ZnIn2Te2Se2 in C2; SevenNet-0 (machine-learned potential); bulk modulus: 25 GPa
LaY3B24 in P4/mmm; r²SCAN; bulk modulus: 179 GPa
KBe4(BO3)3 in P2/c; r²SCAN; bulk modulus: 117 GPa
Sc3PtZn3Si2 in P-62m; r²SCAN; bulk modulus: 113 GPa